Simulation summary

LDA predicts that CdSe$_4$Zn$_3$ (P$\bar{4}$m2, no. 115) (remark: without LO-TO splitting) has a highest optical phonon frequency at Γ of 239 cm⁻¹.
r2SCAN+rVV10 gives amorphous Sn$_{0.75}$W$_{0.13}$In$_{0.12}$O$_{2.07}$ (remark: a learned potential made the glass) a c$_v$ (harmonic, 500 K) of 0.425 kJ/(kg K) and a c$_v$ (harmonic, 600 K) of 0.440 kJ/(kg K).
r²SCAN predicts that B$_2$K$_3$O$_{12}$Ta$_3$ (P$\bar{6}$2m, no. 189) has an elastic modulus c$_{11}$ of 326 GPa, an elastic modulus c$_{12}$ of 121 GPa, an elastic modulus c$_{13}$ of 65.3 GPa, an elastic modulus c$_{33}$ of 343 GPa and an elastic modulus c$_{44}$ of 26.4 GPa.
r²SCAN gives Ag2CoSnS4 (I-42m) (-1.6% biaxial strain in the (100) plane) a computed energy band gap of 0.4 eV.
GGA-PBEsol predicts that C$_3$Ga$_2$Mn$_5$ (R$\bar{3}$m, no. 166) has a D$_{calc}$ of 7.356 g cm⁻³, a mean nearest-neighbour (NN) spacing of 2.068 Å, a lattice parameter along the a axis of 2.848 Å, a cell length c of 43.42 Å and an average distance from the Mn site to its first coordination shell of 1.965 Å.
r²SCAN gives an arsenic–gallium divacancy ($\mathrm{Va_{As}}$–$\mathrm{Va_{Ga}}$) in CuAu-I ordered As$_2$GaIn (modeled as an ordered alloy) an ε(0/2-) − E$_v$ of 0.19 eV.
r2SCAN with HSE06 band edges gives Sb-site O ($\mathrm{O_{Sb}}$) in PtSbTb (F$\bar{4}$3m, no. 216) (remark: 4f levels left out) an ε(0/-) − E$_v$ of 0.31 eV and an E$_c$ − ε(0/-) of 0.50 eV.
GGA-PBEsol predicts that CoS$_5$U$_2$ (C2/c, no. 15) (+1.5% equibiaxial strain in (001)) has an electronic density of states near the Fermi level (within about 0.4 eV) of 1.435 states/eV per atom, a spin polarization near the Fermi level of 64.64 %, a largest atomic spin magnetic moment of 1.551 μB, a strain-induced change in total energy of 3.161 meV per atom and a mean in-plane stress (negative in compression) of 1.344 GPa.
r²SCAN predicts that IrLaNi$_4$ (Cmmm, no. 65) has a worst-axis ρ$_{0λ}$ of 16.1 ×10⁻¹⁶ Ω m² and a spin polarization of the current of 2 %.
r²SCAN predicts that IrMgP (P2$_1$/c, no. 14) has an Ir 5d partial density of states at the Fermi level per eV per Ir atom of 0.15 and a P 3p partial density of states at the Fermi level per eV per P atom of 0.089.
r²SCAN predicts that ScTi4N6 (Cmcm) has a shear modulus of elasticity of 158 GPa and a tensile modulus of 389 GPa.
r2SCAN+rVV10 predicts that C$_{14}$H$_{20}$O$_3$ (P$\bar{1}$, no. 2) has a hole effective mass at 14° from the b axis of 9.2 m₀, a hole effective mass at 20° from the normal to the ab plane of 14 m₀ and a hole band mass in a direction inclined at 15° to [100] of 35 m₀.